Computed values

crystal & space group & case & theory & QP band gap E$_g$ (G0W0/HSE06, with SOC) [eV] & conduction band edge spin splitting (HSE06+G0W0 with SOC) [eV] & energy of the lowest unoccupied d state above the CBM (G0W0 on HSE06, with SOC) [eV] \\
\hline
SrNi4O8 & R-3m & start: HSE06 & spin-polarised G0W0@HSE06 (with r2SCAN+U's spin-orbit coupling added) & 2.17 & 0.00 & 0.00 \\